KCs2IF8 in I-4m2 by r2SCAN with spin–orbit coupling -> spin-orbit-induced spin splitting in the valence band 12 meV, ΔSO (conduction band) 0.98 eV, spin-splitting energy ΔE (CB) 17 meV
HfAg2F6 in P2_1/c by r2SCAN with spin–orbit coupling -> spin-orbit-induced spin splitting in the valence band 0.00 meV, α (VB spin splitting) 0.00 eV Å, spin-splitting energy ΔE (CB) 0.00 meV, coefficient α of the linear-in-k spin splitting in the conduction band 0.00 eV Å
Mg2NaKCl6 in C2/c by r2SCAN with spin–orbit coupling -> spin-orbit-induced spin splitting in the valence band 0.00 meV, α (VB spin splitting) 0.00 eV Å, spin-splitting energy ΔE (CB) 0.00 meV, coefficient α of the linear-in-k spin splitting in the conduction band 0.00 eV Å
RbCuTe in C2/m by r2SCAN with spin–orbit coupling -> spin-orbit-induced spin splitting in the valence band 0.00 meV, α (VB spin splitting) 0.00 eV Å, spin-splitting energy ΔE (CB) 0.00 meV, coefficient α of the linear-in-k spin splitting in the conduction band 0.00 eV Å
SnMg2K4Ge in Amm2 by r2SCAN with spin–orbit coupling -> spin-orbit-induced spin splitting in the valence band 0.00 meV, α (VB spin splitting) 0.11 eV Å, spin-splitting energy ΔE (CB) 0.00 meV, coefficient α of the linear-in-k spin splitting in the conduction band 0.37 eV Å
Mo2InCuO8 in C2/c by r2SCAN with spin–orbit coupling -> spin-orbit-induced spin splitting in the valence band 0.00 meV, α (VB spin splitting) 0.00 eV Å, spin-splitting energy ΔE (CB) 0.00 meV, coefficient α of the linear-in-k spin splitting in the conduction band 0.00 eV Å
ZnSr2PoO6 in C2/m by r2SCAN with spin–orbit coupling -> spin-orbit-induced spin splitting in the valence band 0.00 meV, α (VB spin splitting) 0.00 eV Å, spin-splitting energy ΔE (CB) 0.00 meV, coefficient α of the linear-in-k spin splitting in the conduction band 0.00 eV Å
YCa2NaCl8 in P2/m by r2SCAN with spin–orbit coupling -> spin-orbit-induced spin splitting in the valence band 0.00 meV, α (VB spin splitting) 0.00 eV Å, spin-splitting energy ΔE (CB) 0.00 meV, coefficient α of the linear-in-k spin splitting in the conduction band 0.00 eV Å
C8H18Cl2N6O4Pt in P-1 by r2SCAN with spin–orbit coupling -> spin-orbit-induced spin splitting in the valence band 0.00 meV, α (VB spin splitting) 0.00 eV Å, spin-splitting energy ΔE (CB) 0.00 meV, coefficient α of the linear-in-k spin splitting in the conduction band 0.00 eV Å
C10H4N4S4 in P2_1/c by r2SCAN with spin–orbit coupling -> spin-orbit-induced spin splitting in the valence band 0.00 meV, α (VB spin splitting) 0.00 eV Å, spin-splitting energy ΔE (CB) 0.00 meV, coefficient α of the linear-in-k spin splitting in the conduction band 0.00 eV Å
ZrSnS4 in Pmn21 by r2SCAN with spin–orbit coupling -> spin-orbit-induced spin splitting in the valence band 3 meV, spin-splitting energy ΔE (CB) 0.00 meV
InHgSeI in P3m1 by r2SCAN with spin–orbit coupling -> spin-orbit-induced spin splitting in the valence band 0.00 meV, α (VB spin splitting) 0.07 eV Å, spin-splitting energy ΔE (CB) 0.00 meV, coefficient α of the linear-in-k spin splitting in the conduction band 0.11 eV Å
Li2In2Te3S in C2 by r2SCAN with spin–orbit coupling -> spin-orbit-induced spin splitting in the valence band 10 meV, α (VB spin splitting) 0.37 eV Å, spin-splitting energy ΔE (CB) 17 meV, coefficient α of the linear-in-k spin splitting in the conduction band 0.43 eV Å
Al3Bi5Br12 in R-3c by r2SCAN with spin–orbit coupling -> spin-orbit-induced spin splitting in the valence band 0.00 meV, α (VB spin splitting) 0.00 eV Å, spin-splitting energy ΔE (CB) 0.00 meV, coefficient α of the linear-in-k spin splitting in the conduction band 0.00 eV Å
SnNiLaLi in F-43m by r2SCAN with spin–orbit coupling -> spin-orbit-induced spin splitting in the valence band 20 meV, spin-splitting energy ΔE (CB) 0.00 meV
Na2Y3Te4O12Cl3 in C2/c by r2SCAN with spin–orbit coupling -> spin-orbit-induced spin splitting in the valence band 0.00 meV, α (VB spin splitting) 0.00 eV Å, spin-splitting energy ΔE (CB) 0.00 meV, coefficient α of the linear-in-k spin splitting in the conduction band 0.00 eV Å